Simulation summary

Task: estimate the r2SCAN meta-GGA result for Ag5AuSe4 (C2/m).
Answer: lightness (L*) 63, a* 9, CIELAB yellow-blue coordinate b* -1 and CIE 1976 a,b chroma 9

Task: estimate the r2SCAN meta-GGA result for cubic Al16Co7Sc6 (Fm-3m, no. 225).
Answer: lightness (L*) 74, a* 0.00, CIELAB yellow-blue coordinate b* -2 and CIE 1976 a,b chroma 2

Q: What does r2SCAN meta-GGA give for hexagonal PdSmSb (P6_3/mmc, no. 194)?
A: The lightness (L*) is 75, the a* is 0.00, the CIELAB yellow-blue coordinate b* is 11 and the CIE 1976 a,b chroma is 11.

Task: estimate the r2SCAN meta-GGA result for CaHfIr2 (P4/mmm).
Answer: lightness (L*) 77, a* 2, CIELAB yellow-blue coordinate b* 16 and CIE 1976 a,b chroma 16

Task: estimate the r2SCAN meta-GGA result for Ta4BC2 (Cmcm).
Answer: lightness (L*) 79, a* 1, CIELAB yellow-blue coordinate b* 7 and CIE 1976 a,b chroma 7

Q: What does r2SCAN meta-GGA give for La2AgGa7 (P4mm)?
A: The lightness (L*) is 82, the a* is 1, the CIELAB yellow-blue coordinate b* is 0.00 and the CIE 1976 a,b chroma is 1.

Task: estimate the r2SCAN meta-GGA result for LaYbOs2Si2 (P4mm).
Answer: lightness (L*) 72, a* 0.00, CIELAB yellow-blue coordinate b* 2 and CIE 1976 a,b chroma 2

Task: estimate the r2SCAN meta-GGA result for CaRuSi3 (I4mm).
Answer: lightness (L*) 81, a* 1, CIELAB yellow-blue coordinate b* 8 and CIE 1976 a,b chroma 8

Task: estimate the r2SCAN meta-GGA result for rhombohedral Ti5CO2N2 (R-3m, no. 166).
Answer: lightness (L*) 87, a* -1, CIELAB yellow-blue coordinate b* 19 and CIE 1976 a,b chroma 19

Task: estimate the r2SCAN meta-GGA result for tetragonal GaIn3Y4 (P4/mmm, no. 123).
Answer: lightness (L*) 82, a* 0.00, CIELAB yellow-blue coordinate b* -2 and CIE 1976 a,b chroma 2

Q: What does r2SCAN meta-GGA give for tetragonal ScCaSe2 (P4/nmm, no. 129)?
A: The lightness (L*) is 36, the a* is -1, the CIELAB yellow-blue coordinate b* is -12 and the CIE 1976 a,b chroma is 12.

Task: estimate the r2SCAN meta-GGA result for Sc4C2PS (P-6m2).
Answer: lightness (L*) 69, a* -4, CIELAB yellow-blue coordinate b* -2 and CIE 1976 a,b chroma 5

Task: estimate the r2SCAN meta-GGA result for orthorhombic PbTlPdBa (Cmc2_1, no. 36).
Answer: lightness (L*) 76, a* -2, CIELAB yellow-blue coordinate b* -1 and CIE 1976 a,b chroma 2

Q: What does r2SCAN meta-GGA give for HfNbZn (Amm2)?
A: The lightness (L*) is 78, the a* is 1, the CIELAB yellow-blue coordinate b* is -1 and the CIE 1976 a,b chroma is 2.

Q: What does r2SCAN meta-GGA give for monoclinic CuRhLa2 (P2_1/m, no. 11)?
A: The lightness (L*) is 77, the a* is 2 and the CIE 1976 a,b chroma is 2.

Task: estimate the r2SCAN meta-GGA result for Lu3Tl5 (Cmcm).
Answer: lightness (L*) 84, a* 1, CIELAB yellow-blue coordinate b* 3 and CIE 1976 a,b chroma 3

Q: What does r2SCAN meta-GGA give for HoPd2Sn (Fm-3m)?
A: The lightness (L*) is 78, the a* is -7, the CIELAB yellow-blue coordinate b* is 29 and the CIE 1976 a,b chroma is 30.

Q: What does r2SCAN meta-GGA give for hexagonal Sn3ZnSc5 (P6_3/mcm, no. 193)?
A: The lightness (L*) is 76, the a* is -1, the CIELAB yellow-blue coordinate b* is 7 and the CIE 1976 a,b chroma is 7.

Q: What does r2SCAN meta-GGA give for monoclinic Ga3Cu2Y2 (C2/m, no. 12)?
A: The lightness (L*) is 77, the a* is 2, the CIELAB yellow-blue coordinate b* is 4 and the CIE 1976 a,b chroma is 4.

Task: estimate the r2SCAN meta-GGA result for SrLaSn (P63/mmc).
Answer: lightness (L*) 76, a* -2, CIELAB yellow-blue coordinate b* 3 and CIE 1976 a,b chroma 4

Q: What does r2SCAN meta-GGA give for hexagonal Ni6MgAs4 (P-6m2, no. 187)?
A: The lightness (L*) is 73, the a* is 3, the CIELAB yellow-blue coordinate b* is 2 and the CIE 1976 a,b chroma is 4.

Task: estimate the r2SCAN meta-GGA result for tetragonal Pd4MgLa2Ge3 (P-4m2, no. 115).
Answer: lightness (L*) 75, a* -3, CIELAB yellow-blue coordinate b* 9 and CIE 1976 a,b chroma 10

Task: estimate the r2SCAN meta-GGA result for hexagonal Pt6LaB2 (P6/mmm, no. 191).
Answer: lightness (L*) 76, a* -2, CIELAB yellow-blue coordinate b* -5 and CIE 1976 a,b chroma 5

Task: estimate the r2SCAN meta-GGA result for rhombohedral Cr2Se3 (R-3).
Answer: lightness (L*) 67, a* -3, CIELAB yellow-blue coordinate b* -1 and CIE 1976 a,b chroma 3